DFT-HSE06 gives a Cl substitutional on S in zinc blende cadmium monosulfide [F-43m, No. 216] (remark: further charges may be stable) a (0/+) donor level above the valence band of 2.08 eV and a (0/+) donor level below the conduction band of 0.03 eV. Experiment gives CdS (P63mc) a defect level below the conduction band of 32.7 meV (for Cl, donor, S site).
r²SCAN with HSE06 band edges gives a Ge-on-Se antisite defect in Al₂GeSe [I-42d, No. 122] (remark: further charges may be stable) a (-/0) acceptor level above the valence band of 0.68 eV, a (-/0) acceptor level below the conduction band of 1.13 eV, a (2-/-) double acceptor level above the valence band of 1.08 eV and a (2-/-) double acceptor level below the conduction band of 0.73 eV.
DFT-HSE06 gives a substitutional B dopant paired with interstitial Si in diamond cubic elemental silicon a (-/+) transition level above the valence band of 0.89 eV and a (-/+) transition level below the conduction band of 0.25 eV.
DFT-HSE06 gives an As substitutional on Si in LSO (lutetium monosilicate) a (-/+) transition level above the valence band of 4.14 eV, a (-/+) transition level below the conduction band of 2.11 eV, a (3-/-) transition level above the valence band of 5.45 eV and a (3-/-) transition level below the conduction band of 0.80 eV.
DD-RSH-CAM predicts that an interstitial H atom in calcium scandium oxide (CaSc₂O₄) [Fd-3m, No. 227] has a (-/+) transition level above the valence band of 5.23 eV and a (-/+) transition level below the conduction band of 2.16 eV.
DD-RSH-CAM gives a N-on-Zn antisite defect in orthorhombic zinc germanium dinitride a (2+/3+) triple donor level above the valence band of 0.60 eV, a (2+/3+) triple donor level below the conduction band of 3.16 eV, a (+/2+) double donor level above the valence band of 1.16 eV and a (+/2+) double donor level below the conduction band of 2.60 eV.
r²SCAN with HSE06 band edges gives P vacancy in RuSi4P4 [P1] (site 1a at 0.16 0.02 0.32) a (0/+) donor level above the valence band of 1.09 eV, a (0/+) donor level below the conduction band of 1.15 eV, a (-/0) acceptor level above the valence band of 1.28 eV, a (-/0) acceptor level below the conduction band of 0.96 eV, a (2-/-) double acceptor level above the valence band of 1.86 eV and a (2-/-) double acceptor level below the conduction band of 0.38 eV.
DFT-HSE06 predicts that interstitial H in Ba2GaNbO6 [Fm-3m] has a (0/+) donor level above the valence band of 4.00 eV, a (0/+) donor level below the conduction band of 0.81 eV, a (-/0) acceptor level above the valence band of 4.50 eV and a (-/0) acceptor level below the conduction band of 0.31 eV.
DFT-HSE06 predicts that a Eu substitutional on Al in Al₄₂.₈₆N₁₄.₂₉O₄₂.₈₆ glass (mean of the individual site values) (remark: this method failed its lab check in oxides; a learned potential made the glass) has a (-/0) acceptor level above the valence band of 2.95 eV and a (-/0) acceptor level below the conduction band of 1.62 eV.
DFT-HSE06 gives a C substitutional on N in SrWON₂ [P1, No. 1] (Wyck. 1a, frac. coords. 1.0 0.03 0.5) a (-/0) acceptor level above the valence band of 0.69 eV and a (-/0) acceptor level below the conduction band of 0.72 eV.
PBE0 predicts that the N vacancy in h-boron nitride [P6₃/mmc, No. 194] has a (0/+) donor level above the valence band of 3.73 eV and a (-/0) acceptor level above the valence band of 4.66 eV.
DFT-HSE06 predicts that a Ti substitutional on Al in alpha-strontium monoaluminate (Wyck. 2a, frac. coords. 0.27 0.65 0.2) has a (0/+) donor level above the valence band of 4.72 eV and a (0/+) donor level below the conduction band of 1.23 eV.